First-principles data

Within DFT-r2SCAN, GaCrTiC [P-6m2, #187] is found to have a field gradient Vzz (Ti) of 2.30 ×10²¹ V/m², a field gradient's asymmetry (Ti) of 0.00, a quadrupole coupling size (Ti) of 13.7 MHz, a highest NQR line (Ti) of 2.95 MHz, a field gradient Vzz (Cr) of 0.99 ×10²¹ V/m² and a field gradient's asymmetry (Cr) of 0.00.

Within DFT-r2SCAN, Sn4V6Hf [R-3m, #166] is found to have a nearest neighbours (V–V) of 2.52 Å, a nearest neighbours (V–Sn) of 2.74 Å and a nearest neighbours (Hf–Sn) of 2.83 Å.

Au3SiBi [Imma, #74] was studied in DFT-r2SCAN, where its states at Fermi level with spin-orbit coupling equals 0.29 per eV per atom.

Within r²SCAN with HSE06 band edges, a silicon-site vacancy in 15R-silicon carbide [R3m, #160] (site 3a at 0 0 0.27, in the growth that favours it most) is found to have a formation energy with Fermi level at valence band top (charge +2) of 3.27 eV, a formation energy with Fermi level at valence band top (charge +1) of 4.66 eV, a formation energy with Fermi level at valence band top (charge -1) of 8.43 eV, a formation energy with Fermi level at valence band top (charge -2) of 11.03 eV, a formation energy with Fermi level at valence band top (charge -3) of 13.97 eV and a formation energy with Fermi level at valence band top (charge -4) of 17.40 eV.

TaHfBa2O6 [Fm-3m, #225] was studied in DFT-r2SCAN, where its computed band gap with spin-orbit coupling equals 0.00 eV.

A manganese substitutional on titanium in pyrochlore thulium titanate was studied in DFT-HSE06 (remark: 4f levels left out), where its transition level above valence band (+2/+1) equals 0.06 eV, its transition level below conduction band (+2/+1) equals 4.35 eV, its transition level above valence band (+1/0) equals 0.16 eV, its transition level below conduction band (+1/0) equals 4.25 eV, its transition level above valence band (0/-1) equals 2.59 eV and its transition level below conduction band (0/-1) equals 1.82 eV.

Within DFT-r2SCAN, ZnPt6Mo [P4/mmm, #123] is found to have a volume of 15.0 Å³/atom.

amorphous Si65Al21Zr14 oxynitride with 51% N was studied in r²SCAN+rVV10 (remark: a learned potential made the glass), where its harmonic heat capacity (500 K) equals 0.843 J/(g K) and its harmonic heat capacity (600 K) equals 0.897 J/(g K).

Within HSE06 + SOC, InP0.875As0.125/Ga0.375In0.625As (substrate: InP(001)) is found to have an electron barrier from the first layer into the second of -0.316 eV, a hole barrier from the first layer into the second of -0.382 eV, a computed first layer's gap of 1.234 eV and a computed second layer's gap of 0.536 eV.

Within DFT-HSE06, FeCdSn2SbAs3 [Cm] (remark: not the ground state; doubtful: it includes the strain energy of another functional's geometry) is found to have an energy of formation of -0.11 eV/atom.

Within HSE06 + SOC, GaBiSe3 [Ama2, #40] is found to have a undoped conductivity over relaxation time (900 K) of 0.00065 ×10¹⁸ per Ω m s.

Within r²SCAN+rVV10, C8H24MnN2Se10Sn4 [I-4, #82] is found to have a field gradient Vzz (Mn) of 3.72 ×10²¹ V/m², a field gradient's asymmetry (Mn) of 0.00, a quadrupole coupling size (Mn) of 29.6 MHz, a highest NQR line (Mn) of 8.89 MHz, a field gradient Vzz (Sn) of -7.24 ×10²¹ V/m² and a field gradient's asymmetry (Sn) of 0.31.

Zr5Sn [P-62m] was studied in DFT-r2SCAN, where its unscreened plasma energy of free electrons equals 2.60 eV, its least unscreened plasma energy over polarisations equals 2.19 eV, its lowest plasmon equals 16.44 eV, its plasmonic quality −ε1/ε2 at 633 nm equals 0.14, its sunlight absorbed by an opaque piece equals 40 % and its daylight through a 10 nm film equals 19 %.

Ca6Zn5Sn [Immm] was studied in DFT-r2SCAN, where its electrons per atom (filled shells, Zn 3d) equals 10, its band centre from the Fermi level (filled shells, Zn 3d) equals -7.21 eV, its electrons per atom (filled shells, Sn 5s) equals 1.8, its band centre from the Fermi level (filled shells, Sn 5s) equals -7.15 eV, its electrons per atom (filled shells, Sn 5p) equals 4.3 and its band centre from the Fermi level (filled shells, Sn 5p) equals -1.70 eV.

Within DFT-r2SCAN, Ba2Au2In [P4/mbm] is found to have an interband ε2 (3 eV) of 5.8 and an interband ε2 (5 eV) of 4.8.

Electrons in Ba2Nb2O7 [C2/m] was studied in r²SCAN + SOC, where its Seebeck coefficient at 600 K (doping 1e+18 per cm³) equals -669 μV/K, its Seebeck coefficient at 600 K (doping 1e+19 per cm³) equals -472 μV/K, its Seebeck coefficient at 600 K (doping 1e+20 per cm³) equals -283 μV/K and its Seebeck coefficient at 600 K (doping 1e+21 per cm³) equals -120 μV/K.

Within DFT-r2SCAN, Al2ZnAu6 [Fmmm, #69] is found to have an interband ε2 (3 eV) of 7.8 and an interband ε2 (5 eV) of 4.5.

Within DFT-HSE06, Mn3SbO8 [P63mc, #186] is found to have a sizes of the largest moments within atomic spheres (Mn) of 2.97 μB.

ordered Hf0.75Zr0.25O2 [I-42m, #121] was studied in DFT-r2SCAN, where its shear modulus equals 63.0 GPa, its Young's modulus equals 171 GPa, its Poisson ratio equals 0.36, its density equals 9.37 g/cm³, its hydrostatic bulk modulus equals 189 GPa and its universal anisotropy index equals 7.5.

Within DFT-r2SCAN, GdRbCs2F6 [P21/c, #14] is found to have an energy of formation of -3.53 eV/atom.

PbSe3 [P21/m] was studied in optB86b-vdW, where its barrier to sliding equals 28.99 meV/Å² and its barrier to sliding, at the harder gap if there are two equals 28.99 meV/Å².

Within DFT-r2SCAN, SrZn(OH)4·H2O [P-1, #2] is found to have a bulk modulus of 39 GPa.

Pr2Zn17 [R-3m] was studied in DFT-r2SCAN, where its interband ε2 (3 eV) equals 22 and its interband ε2 (5 eV) equals 5.5.

Within DFT-r2SCAN, BeSiAsP [Cc, #9] (at 300 K) is found to have a lattice thermal conductivity within one 100 nm grain (a) of 19 W/(m K), a lattice thermal conductivity within one 100 nm grain (b) of 18 W/(m K) and a lattice thermal conductivity within one 100 nm grain (c) of 20 W/(m K).